Calculated properties

Formula, Space group, Method, Result
Cd6ZnSe3Te4, R3m, SevenNet-l3i5+D3(BJ) (machine-learned potential), unit-cell volume (hexagonal axes) 1307 Å³; number of formula units Z 3
Fe2CoMn, P4/mmm, PBEsol, unit-cell volume 43.28 Å³; number of atoms in the cell 4
Ti4O5, I4/m, PET-OMat-S (machine-learned potential), unit-cell volume (18 atoms) 183.9 Å³
Rh3Pt6Zn2Cd, C2/m, PBEsol, unit-cell volume 348.6 Å³; number of atoms in the cell 24; volume per atom 14.52 Å³
Sn3STe3Se2, P1, LDA, unit-cell volume (Z = 1) 239.0 Å³; volume per atom 26.55 Å³
ordered TaW0.2Mo0.8, P4/mmm, r2SCAN, unit-cell volume (10 atoms) 166.7 Å³
CdI2-type hafnium diselenide, -, SCAN+rVV10, unit-cell volume 74.95 Å³; number of atoms in the cell 3
MgZnSnAl2, I4mm, r2SCAN, unit-cell volume 204.6 Å³; number of formula units Z 2; volume per atom 20.46 Å³